First-principles data

r²SCAN+rVV10 predicts that Hf2Si3 (space group I-4m2) has a net magnetic moment of 0.00 μB/formula unit.
r²SCAN+U predicts that Zr₁₅VO₃₂ (space group P1) (remark: the magnetic order is undecided) has a net magnetic moment of 1.00 μB/formula unit.